Computed values

| Crystal | Space group | Functional | Highest polar longitudinal optical phonon frequency [1/cm] |
|---|---|---|---|
| 2H-silver aluminate | - | r2SCAN | 820 |
| TaY6O12 | R-3 | r2SCAN and PBEsol | 584 |
| Ga5CuS8 | P-42m | r2SCAN | 398 |
| MnMg3Te4 | Pmn2_1 | r2SCAN+rVV10 and HSE06 | 286 |
| FeB2O4 | P-1 | r2SCAN+U and HSE06 | 1246 |
| MoYBa2O6 | C2/m | r2SCAN+U and HSE06 | 754 |
| Cu2ZnTiS4 | I-42m | r2SCAN | 440 |
| lithium fluorosulfonate | C2/m | r2SCAN and r2SCAN+rVV10 | 1413 |
| alpha-B2O3 | P3121 | r2SCAN | 1588 |
| NdBr3 | Cmcm | r2SCAN and r2SCAN+rVV10 | 197 |
| Bi3TeO9B | P6_3 | r2SCAN | 1315 |
| EuTaO4 | P2/c | r2SCAN and HSE06 | 833 |
| GaScMgS4 | Pnma | r2SCAN | 433 |
| kolbeckite (ScPO4·2H2O) | - | r2SCAN | 3568 |
| GaC4N2H4Cl3 | C2/c | r2SCAN and r2SCAN+rVV10 | 3204 |
| MgCa2Sb2 | Cmc2_1 | r2SCAN and r2SCAN+rVV10 | 290 |